Calculated properties

- Y3Pt2Zn in #123: DFT-r2SCAN min. optical phonon freq. at Γ (imag. as negative) 59.67 cm-1